Calculated properties

We ran hybrid DFT (HSE06) on SrCaTi4O8 (Amm2) and found that its formation energy is -3.03 eV/atom.

When Dy2MgTiO6 (P21/c) is calculated with hybrid DFT (HSE06), the formation energy is -3.43 eV/atom.

We ran DFT (r2SCAN) on Sc2MnIr5B2 (P4/mbm) and found that its quadrupole coupling size (Mn) is 4.22 MHz, its highest NQR line (Mn) is 1.26 MHz, its quadrupole coupling size (B) is 0.312 MHz and its highest NQR line (B) is 0.160 MHz.

When In2CrS4 (Imma) is calculated with PBEsol+DMFT at 600 K with a fixed double counting, paramagnetic, the paramagnet's gap by DMFT is 0.0 eV, the largest instantaneous local moment along one axis by DMFT is 4.01 μB and the paramagnet's largest lasting local moment along one axis by DMFT is 3.90 μB.

When Ni2GeO4 (Fd-3m) (temperature: 300, mass of: Ge, mass: 28.1) is calculated with Boltzmann equation in r²SCAN+U+rVV10, with Ge's mass set to 28.1, the mean width of the phonons, as a share of their frequency, at 300 K by the Boltzmann equation in r2SCAN+U, with one element's mass changed is 0.87 %, the share of the lattice thermal conductivity that is tunnelling between modes at 300 K by the Boltzmann equation in r2SCAN+U, with one element's mass changed is 1.32 %, the share of the heat-carrying phonons' scattering that is by four-phonon collisions at 300 K by the Boltzmann equation in r2SCAN+U, with one element's mass changed is 2.7 % and the free path beyond which half of the heat is carried at 300 K by the Boltzmann equation in r2SCAN+U, with one element's mass changed is 198.0 nm.

We ran hybrid DFT (HSE06) on ClF3 (Pnma) and found that its theoretical band gap is 4.88 eV.

When a neutral Zr vacancy defect (12-fold site) in Sc3ZrO (Cm) (periodic cell with 30 atoms) is calculated with HSEsol, the density of states within about 0.4 eV of the Fermi level is 0.718 states/eV per atom.

We ran DFT (r2SCAN) on Gd4Si3S12 (R3c) (temperature: 300 K) and found that its lattice thermal conductivity is 0.60 W/(m K), its isotopically pure lattice thermal conductivity is 0.60 W/(m K), its lattice thermal conductivity in 100 nm grains is 0.54 W/(m K), its lattice thermal diffusivity is 0.36 mm²/s, its isochoric heat capacity is 1.69 MJ/(m³ K) and its heat capacity weighted anharmonic linewidth percent of frequency is 3.2.